Sr2CaRhS6 (space group P21/c); PET-OMat-S (machine-learned potential); bulk modulus: 55 GPa
Os3Ca2B5 (space group C2); r2SCAN meta-GGA; bulk modulus: 162 GPa
Sr3Ba2Si7 (space group P-62m); r2SCAN meta-GGA; bulk modulus: 50 GPa
Cr5Se6S2 (space group P-3m1); r2SCAN meta-GGA; bulk modulus: 57 GPa
Co2BaN2 (space group I4/mcm); r2SCAN meta-GGA; bulk modulus: 88 GPa
Ca3MgO4 (space group Cmmm); r2SCAN meta-GGA; bulk modulus: 125 GPa
ZnIrHf (space group Pnma); r2SCAN meta-GGA; bulk modulus: 173 GPa
Cs2Cd6S7 (space group P42nm); r2SCAN+rVV10; bulk modulus: 41 GPa